Simulation summary

hybrid DFT (HSE06) predicts that Al3Sc2Y3O12 garnet has a volume of the conventional unit cell of 1867 Å³, a number of atoms in the cell of 160 and a volume per atom of 11.67 Å³.